Task: estimate the r2SCAN result for Sr2AgGe2Si in Fmmm.
Answer: mean Sr Bader volume 20.0 Å3, mean Ag Bader volume 26.6 Å3, mean Ge Bader volume 28.0 Å3 and mean Si Bader volume 26.2 Å3

Q: What does r2SCAN give for Fe2Rh3Zn in P4/mmm?
A: The mean Fe Bader volume is 10.1 Å3, the mean Rh Bader volume is 16.4 Å3 and the mean Zn Bader volume is 10.8 Å3.